First-principles data

Formula; Space group; Method; Result
AgPdTa; I4mm; WC; conventional cell volume (6 atoms) 97.11 Å³
ZnMg₄SSe₄; P1; PET-MAD-S 1.6+D3(BJ) (machine-learned potential); "conventional cell volume 244.2 Å³; number of formula units Z 1"
Sn₄CuAu₂Co; P3m1; DFT (PBEsol); "conventional cell volume 157.3 Å³; number of formula units Z 1; volume per atom 19.67 Å³"
TiZr₂SSe₅; Cm; PBE+D3(BJ); conventional cell volume (18 atoms) 408.3 Å³
MgZnSSe; P63mc; hybrid DFT (HSE06); "conventional cell volume 183.3 Å³; number of formula units Z 2; volume per atom 22.91 Å³"
CeHI₂; P6₃/mmc; DFT-LDA; conventional cell volume (Z = 2) 212.5 Å³
C₁₃H₁₁Br₂N₂Sb; Cm; DFT (PBEsol); "conventional cell volume 766.1 Å³; number of atoms in the cell 58"
MoZn₃N₄; Pmn2₁; DFT (PBEsol); conventional cell volume (Z = 2) 192.0 Å³
PdNi₂Br₆; C2/m; r2SCAN+rVV10; "conventional cell volume 431.3 Å³; number of atoms in the cell 18; volume per atom 23.96 Å³"
Sr2SiO4; Fddd; MACE-MPA-0 (machine-learned potential); "conventional cell volume 879.2 Å³; number of formula units Z 8"
NiCoGe₂; Pmn2₁; PET-OMAD-S (machine-learned potential); "conventional cell volume 103.1 Å³; number of atoms in the cell 8"
ZnRh₂Y₂; C2/c; DFT (PBEsol); "conventional cell volume (20 atoms) 386.8 Å³; volume per atom 19.34 Å³"
Nb₂TiB₆; R3̄m; HISS+SOC; conventional cell volume (hexagonal axes, 27 atoms) 237.3 Å³
CoV₁₁; Immm; MEAM (force field); conventional cell volume (24 atoms) 323.5 Å³
Ag3PS4; P-43m; PET-MAD-S 1.6 (machine-learned potential); conventional cell volume (8 atoms) 174.9 Å³
CuPd₇; Fmmm; DFT (r2SCAN); conventional cell volume (32 atoms) 465.7 Å³
AlBeB; F4̄3m; DFT (r2SCAN); "conventional cell volume (12 atoms) 121.3 Å³; volume per atom 10.11 Å³"
BiBa₄Te₂Br; I4/mmm; MS-B86bl; conventional cell volume (Z = 2) 717.9 Å³
Sn₅MgO₆; P4mm; r2SCAN+D3(BJ); "conventional cell volume (12 atoms) 207.6 Å³; volume per atom 17.30 Å³"
Na₄HF₃; Pm3̄m; AM05; conventional cell volume (Z = 1) 104.0 Å³
Fe2In; P-3m1; DFT-LDA; "conventional cell volume 40.36 Å³; number of atoms in the cell 3"
WZrN₂; P6̄m2; SevenNet-0 (machine-learned potential); "conventional cell volume 43.57 Å³; number of formula units Z 1"
SrPbBr2F2; P4mm; DFT (r2SCAN); "conventional cell volume 133.3 Å³; number of atoms in the cell 6"
ordered Ba₅N₂Se₀.₅S₁.₅; P1; hybrid DFT (HSE06); conventional cell volume (18 atoms) 557.4 Å³
PbNiO₄B; Pnma; r2SCAN+U; "conventional cell volume (28 atoms) 327.6 Å³; volume per atom 11.70 Å³"
K₃VO₈C; Cm; DFT (r2SCAN); "conventional cell volume 384.5 Å³; number of atoms in the cell 26; volume per atom 14.79 Å³"
CsTaNbS4; Pm; DFT (r2SCAN); conventional cell volume (14 atoms) 346.6 Å³
LuYPAsO₈; I4̄m2; DFT (r2SCAN); conventional cell volume (24 atoms) 294.6 Å³
spinel Cr₂FeS₄; Fd3̄m; r2SCANh; "conventional cell volume 1005 Å³; number of atoms in the cell 56; volume per atom 17.94 Å³"
NiPrSb; F4̄3m; r2SCAN+rVV10; conventional cell volume (12 atoms) 275.3 Å³
PtNi₃O₈; P3̄m1; r2SCAN+rVV10; conventional cell volume (12 atoms) 121.4 Å³
Sn₆NiY₂; Cmmm; DFT (r2SCAN); "conventional cell volume 436.0 Å³; number of atoms in the cell 18; volume per atom 24.22 Å³"